Computed values

ordered Mg0.2Cd0.8Te (I-4, #82), element: Te by r2SCAN+rVV10, harmonic, at constant volume => harmonic phonon specific heat Cph at 298 K using the r2SCAN functional 48.2 J/(mol K)